Calculations on PtPb (P63/mmc) with r2SCAN meta-GGA yield a magnetic moment per formula unit of 0.00 μB. With r2SCAN meta-GGA, we obtain for TbNiAl4 (Cmcm) (remark: 4f moments left out) a magnetic moment per formula unit of 0.00 μB. With HSE06 hybrid DFT, we obtain for Ta2WVSe8 (P3m1) (remark: doubtful; another spin order may be lower) a magnetic moment per formula unit of 1.07 μB. With HSE06 hybrid DFT, we obtain for TiCrAs2 (Pmc21) (remark: another spin order may be lower) a magnetic moment per formula unit of 3.11 μB. Calculations on Ca6Hg5Tl (Immm) with r2SCAN+rVV10 yield a magnetic moment per formula unit of 0.00 μB. Calculations on L21 MnPd2In with DFT (PBEsol) yield a magnetic moment per formula unit of 4.15 μB. With DFT (PBE), we obtain for WMn3Zn4 (P4/mmm) (remark: another spin order may be lower) a magnetic moment per formula unit of 9.19 μB. Calculations on Mn6Co5Ni (Immm) with HSE06 hybrid DFT yield a magnetic moment per formula unit of 29.90 μB.